Simulation summary

Within rev-vdW-DF2, the (100) surface of ScNbPt2Sn2 (Pmn21) (6.6 Å film) is found to have a work function Φ of 4.38 eV.